compound  symmetry  functional  remark  magnetic moment [μB/formula unit]
MgLa2MnO6  R-3, no. 148  PBEsol+SOC  other calculations of this phase find no net moment  3.00
Th2Rh  I4/mcm, no. 140  r2SCAN+rVV10  -  0.00
KWMoO6  F-43m, no. 216  PBE  -  0.00
Na4CrOsW2O12  P-1, no. 2  r2SCAN+U  -  0.00
Hf2F  R-3m  r2SCAN+rVV10  -  0.00
LaAgH3  Pm-3m  r2SCAN  -  0.70
HfNiSb  P63mc, no. 186  r2SCAN  -  0.00
2H-MoTe2  -  r2SCAN  -  0.00
Ba2OTe  P4/nmm  HSE06  -  0.00
SrHgF5  C2/c, no. 15  r2SCAN  -  0.00
Mn3Co2IrGe6  Cmmm, no. 65  r2SCAN  another spin order may be lower  6.09
Hf2Ti2C3As  P63/mmc, no. 194  r2SCAN  -  0.00
Y-CsSnI3  -  r2SCAN+rVV10  -  0.00
Ca2Pd9Zn8  R-3m, no. 166  r2SCAN  -  0.00
LaIr2B2C  I4/mmm, no. 139  PBEsol  -  0.00
Ni20B6Sn3  Fm-3m, no. 225  PBEsol  doubtful; other calculations of this phase find no net moment  0.86